DFT results

In experiments on I5 Nb1 (phase not stated), the formation enthalpy is -268.6 kJ/mol (298 K). We ran B3LYP on I5 Nb1 (space group P-1, #2) (remark: it relaxed far from the starting structure) and found that its enthalpy of formation is -0.57 eV/atom. We ran DFT (r2SCAN) on NaHgGaF6 (space group P-31c) and found that its E_hull is 25 meV atom⁻¹, its cohesive energy (E_coh) is 3.57 eV/atom, its density is 5.50 g cm⁻³ and its E_form (SOC) is -2.492 eV/atom.